Simulation summary

According to r2SCAN, huntite-type NdGa₃(BO₃)₄ has a F_vib(50 K) of 100 meV per atom, a F_vib(100 K) of 99 meV per atom, a F_vib(200 K) of 93 meV per atom, a F_vib(298 K) of 80 meV per atom, a F_vib(600 K) of 13 meV per atom and a F_vib(1000 K) of -126 meV per atom.